AgFr2Cl4 (space group P4/mmm)
functional: r2SCAN+rVV10
heat of formation: -1.55 eV per atom

IrLaGe2 (space group Cmcm)
functional: r2SCAN meta-GGA
N(EF): 0.45 per eV per atom

Bi2Sr6SbN (space group P21/c)
functional: r2SCAN+rVV10
DOS effective mass md* of the conduction band: 0.14 mₑ
electron effective density of states (Nc) at 300 K: 1.3e+18 per cm³
energy separation to the next conduction band: 0.50 eV
effective mass of holes: 1.8 mₑ
mh* (DOS): 2.0 mₑ
300 K effective density of valence-band states NV: 7e+19 per cm³

ordered Sn0.5Ge3.5C (space group I-4m2), +1% biaxial strain in the (100) plane
functional: DFT (PBEsol)
remark: doubtful
density of states within about 0.2 eV of the Fermi energy: 0.178 states/eV per atom